When Co4 Si2 Zr1 (space group P42/mnm, No. 136) is calculated with r²SCAN, the interband ε2 (3 eV) is 11 and the interband ε2 (5 eV) is 8.8.
When Ag1 In3 Y4 (space group P4/mmm, No. 123) is calculated with r²SCAN, the interband ε2 (0.5 eV) is 32, the interband ε2 (0.75 eV) is 29, the interband ε2 (1 eV) is 35, the interband ε2 (1.25 eV) is 31, the interband ε2 (1.5 eV) is 26 and the interband ε2 (2 eV) is 21.